[DFT-r2SCAN] Zr3ZnAl (Cmcm): imaginary part of the interband dielectric function at 0.5 eV = 46, imaginary part of the interband dielectric function at 0.75 eV = 33, imaginary part of the interband dielectric function at 1 eV = 27, imaginary part of the interband dielectric function at 1.25 eV = 30, imaginary part of the interband dielectric function at 1.5 eV = 36, imaginary part of the interband dielectric function at 2 eV = 30
[DFT-r2SCAN] CaPd2Ag3 (P6/mmm): imaginary part of the interband dielectric function at 3 eV = 9.4, imaginary part of the interband dielectric function at 5 eV = 3.7
[DFT-r2SCAN] Ta3Mn2 (P4/mmm): imaginary part of the interband dielectric function at 3 eV = 26, imaginary part of the interband dielectric function at 5 eV = 15
[DFT-r2SCAN] Au2InTe (P4/mmm): imaginary part of the interband dielectric function at 0.5 eV = 37, imaginary part of the interband dielectric function at 0.75 eV = 43, imaginary part of the interband dielectric function at 1 eV = 23, imaginary part of the interband dielectric function at 1.25 eV = 20, imaginary part of the interband dielectric function at 1.5 eV = 21, imaginary part of the interband dielectric function at 2 eV = 21
[DFT-r2SCAN] Ni5SiP (P4/mmm): imaginary part of the interband dielectric function at 3 eV = 8.2, imaginary part of the interband dielectric function at 5 eV = 7.4
[r2SCAN+rVV10] La2GaSb4 (P-4m2): imaginary part of the interband dielectric function at 3 eV = 16, imaginary part of the interband dielectric function at 5 eV = 8.7
[DFT-r2SCAN] Ta5NbMo4 (P4/mmm): imaginary part of the interband dielectric function at 0.5 eV = 86, imaginary part of the interband dielectric function at 0.75 eV = 40, imaginary part of the interband dielectric function at 1 eV = 25, imaginary part of the interband dielectric function at 1.25 eV = 24, imaginary part of the interband dielectric function at 1.5 eV = 19, imaginary part of the interband dielectric function at 2 eV = 16
[DFT-r2SCAN] KLi6RhO6 (R-3m): imaginary part of the interband dielectric function at 3 eV = 0.17, imaginary part of the interband dielectric function at 5 eV = 3.8
[DFT-r2SCAN] Mg4IrPt2 (R-3m): imaginary part of the interband dielectric function at 0.5 eV = 66, imaginary part of the interband dielectric function at 0.75 eV = 55, imaginary part of the interband dielectric function at 1 eV = 46, imaginary part of the interband dielectric function at 1.25 eV = 33, imaginary part of the interband dielectric function at 1.5 eV = 28, imaginary part of the interband dielectric function at 2 eV = 17
[DFT-r2SCAN] MoMnRhSi (F-43m): imaginary part of the interband dielectric function at 0.5 eV = 8.7, imaginary part of the interband dielectric function at 0.75 eV = 15, imaginary part of the interband dielectric function at 1 eV = 19, imaginary part of the interband dielectric function at 1.25 eV = 13, imaginary part of the interband dielectric function at 1.5 eV = 21, imaginary part of the interband dielectric function at 2 eV = 31
[DFT-r2SCAN] NbO (Pm-3m): imaginary part of the interband dielectric function at 0.5 eV = 9.3, imaginary part of the interband dielectric function at 0.75 eV = 30, imaginary part of the interband dielectric function at 1 eV = 22, imaginary part of the interband dielectric function at 1.25 eV = 15, imaginary part of the interband dielectric function at 1.5 eV = 15, imaginary part of the interband dielectric function at 2 eV = 20
[DFT-r2SCAN] ScHfPSe (R3m): imaginary part of the interband dielectric function at 3 eV = 8.7, imaginary part of the interband dielectric function at 5 eV = 9.2
[DFT-r2SCAN] CaAu10Zn2 (Fmmm): imaginary part of the interband dielectric function at 3 eV = 6.5, imaginary part of the interband dielectric function at 5 eV = 5.2
[DFT-r2SCAN] CaGaSi (I41md): imaginary part of the interband dielectric function at 0.5 eV = 16, imaginary part of the interband dielectric function at 0.75 eV = 13, imaginary part of the interband dielectric function at 1 eV = 12, imaginary part of the interband dielectric function at 1.25 eV = 13, imaginary part of the interband dielectric function at 1.5 eV = 12, imaginary part of the interband dielectric function at 2 eV = 11
[DFT-r2SCAN] CaLaPdSn2 (C2/m): imaginary part of the interband dielectric function at 0.5 eV = 21, imaginary part of the interband dielectric function at 0.75 eV = 18, imaginary part of the interband dielectric function at 1 eV = 18, imaginary part of the interband dielectric function at 1.25 eV = 17, imaginary part of the interband dielectric function at 1.5 eV = 19, imaginary part of the interband dielectric function at 2 eV = 17
[DFT-r2SCAN] Y3Mg3CuAgAu (P-6): imaginary part of the interband dielectric function at 0.5 eV = 99, imaginary part of the interband dielectric function at 0.75 eV = 51, imaginary part of the interband dielectric function at 1 eV = 28, imaginary part of the interband dielectric function at 1.25 eV = 23, imaginary part of the interband dielectric function at 1.5 eV = 22, imaginary part of the interband dielectric function at 2 eV = 16